Computed values

Calculations on Ra2Ca2P2O (I4/mmm) with r2SCAN+rVV10 yield an electron eff. mass (ab plane) of 0.23 m₀ and an electron effective mass m_e* along the c direction of 1.3 m₀.
Calculations on a nitrogen interstitial in ordered Ga0.75Al0.25N (Cm) with HSE06 yield an ε(+2/+1) − E_v of 0.21 eV, an E_c − ε(+2/+1) of 3.52 eV, an ε(+1/0) − E_v of 2.05 eV, an E_c − ε(+1/0) of 1.68 eV, an ε(0/−1) − E_v of 2.69 eV and an E_c − ε(0/−1) of 1.04 eV.
With r2SCAN, we obtain for CrCoRu2 (P4/mmm) a Drude plasma energy ħΩ_p of 6.11 eV, a √⟨v_F²⟩ of 4.53 ×10⁵ m/s, a ρ·λ of 6.51 ×10⁻¹⁶ Ω m², a smallest principal plasma frequency of 5.43 eV, a highest plasma frequency ω_p in any direction of 6.43 eV and an electrical resistivity times electron mean free path (ρ·λ) for transport along the best axis of 5.96 ×10⁻¹⁶ Ω m².
With r2SCAN, we obtain for ordered Ta0.5Nb0.5O2 (C2/m) a bulk modulus B_0 of 188 GPa.
Calculations on RhPt6Zn (P4/mmm) with r2SCAN yield a Rh magnetic moment of 1.08 Bohr magnetons.
Calculations on SrMgZnF6 (P312) (-1% biaxial strain in the (0001) plane) with HSE06 yield a calculated band-gap energy of 7.77 eV.
With r2SCAN, we obtain for a gallium-on-tantalum substitution in non-crystalline TaO (atomic ratio Ta:O = 28.6:71.4) (mean over sites, Fermi level at the valence band's top, against α-Ga and bcc Ta) (remark: the same calculation in HSE06 failed its lab check; a learned potential made the glass) a defect formation enthalpy in charge state 0 of 6.85 eV, a defect formation enthalpy in charge state -1 of 8.04 eV, a defect formation enthalpy in charge state -2 of 8.47 eV, a defect formation enthalpy in charge state -3 of 12.37 eV and a defect formation enthalpy in charge state -4 of 16.14 eV.
With r2SCAN+rVV10, we obtain for Na5UTe5 (C2/m) an electron effective mass along b of 2.1 m₀, an electron effective mass at 20° from [101] of 3.5 m₀ and an electron effective mass at 10° from [10−1] of 12 m₀.
Calculations on Y2AsP (P4/mmm) with r2SCAN yield an average imaginary part of the interband relative permittivity (800–2500 nm) of 5.9.
Calculations on Cs2Ag2CaCl6 (C2/m) with r2SCAN+rVV10 yield an effective mass m_n* for electrons 9° away from the a axis of 0.45 m₀, an electron effective mass along b of 0.46 m₀ and an electron effective mass in a direction tilted 9 degrees from the perpendicular to the ab plane of 0.60 m₀.
With r2SCAN, we obtain for Ag4MnSb2S6 (P21/c) a C44 of 21.5 GPa, a C55 of 19.9 GPa, a C66 of 18.7 GPa, a C15 of 5.8 GPa, a C25 of -3.1 GPa and a C35 of 3.9 GPa.
Calculations on Cs3Hg2Cl2F5 (I4/mmm) with r2SCAN+rVV10 yield a shear modulus of elasticity of 10.1 GPa, a modulus of elasticity of 27.4 GPa, a Poisson coefficient of 0.36, a volumetric mass density of 5.80 g/cm3, a hydrostatic bulk modulus of 33.5 GPa and a universal anisotropy index A^U of 4.8.